GaB3As3Sb (space group Cm) was studied in PET-OMat-S (machine-learned potential), where its elastic Debye temperature equals 430.2 K.

Within DFT (r2SCAN), PtCu4Au5 (space group No. 123) is found to have a unscreened plasma energy of free electrons of 7.32 eV, a least unscreened plasma energy over polarisations of 6.93 eV, a plasmonic quality −ε1/ε2 at 633 nm of 0.96, a sunlight absorbed by an opaque piece of 25 %, a daylight through a 10 nm film of 36 % and a width of hyperbolic range of 0.00 eV.

Within DFT (r2SCAN), Y2(SO4)3 (space group C2/c) is found to have an energy above hull of 0.0 meV/atom, a cohesive energy of 5.33 eV/atom and a density of 3.44 g/cm³. In the lab, Y2(SO4)3 (phase not stated) shows a density of 2.61 g/cm³.

Pd4Sb (001) (space group No. 12) (sites: 1) was studied in RPA, on RPBE's structures, where its adsorption energy of H in the RPA equals -0.46 eV, its adsorption energy of S in the RPA equals -0.64 eV and its adsorption energy of H less that of S in the RPA equals 0.18 eV.

Within hybrid DFT (HSE06), TiZrVTe6 (space group No. 8) is found to have a density of states within about 0.2 eV of the Fermi level of 0.187 states/eV per atom, a spin polarisation near the Fermi level of 10.84 % and a largest spin moment on one atom of 1.976 μB.

Hole carriers in β-Zr2N2S was studied in r2SCAN+SOC (remark: The undoped crystal's own electrons and holes change the coefficient by 10 μV/K or more up to 10¹⁸ per cm³ at 900 K, and the second set's often at heavier doping and lower temperature too. Those values hang on the gap, and on giving electrons and holes the same relaxation time. r2SCAN usually makes a gap too narrow. HSE06 gives these bands a gap of 1.43 eV), where its Seebeck coefficient at 300 K (doping 1e+18 per cm³) equals 404 μV/K, its Seebeck coefficient at 300 K (doping 1e+19 per cm³) equals 213 μV/K and its Seebeck coefficient at 300 K (doping 1e+20 per cm³) equals 65 μV/K.

Within DFT (r2SCAN), CaZnAl (space group C2/m) is found to have a bulk modulus of 53 GPa.

Within DFT (r2SCAN), boron diffusing interstitially in bixbyite yttrium(III) oxide (3+ charge state) is found to have a migration barrier (in all three dimensions) of 2.25 eV.

SrCdCl4 (space group No. 88) was studied in r2SCAN+rVV10, where its mean Bader basin volume (Sr) equals 18.3 Å³, its mean Bader basin volume (Cd) equals 17.7 Å³ and its mean Bader basin volume (Cl) equals 30.8 Å³.

Within DFT (LDA), HgAlSI (space group No. 156) is found to have a formation energy of -0.67 eV/atom.

AlB3As4 (space group No. 160) (at 10 gigapascals) was studied in DFT (r2SCAN), where its volume equals 14.7 Å³/atom.

amorphous niobium tantalum titanium tellurium oxide (Te/(Nb+Ta+Ti+Te) = 0.25, Ta/(Nb+Ta+Ti+Te) = 0.24, Ti/(Nb+Ta+Ti+Te) = 0.16) was studied in r2SCAN+rVV10 (remark: a learned potential made the glass; this method failed its lab check; its conductivities tend to be low), where its Allen-Feldman thermal conductivity at 300 K equals 0.662 W/(m K) and its thermal diffusivity at 300 K equals 0.305 mm²/s.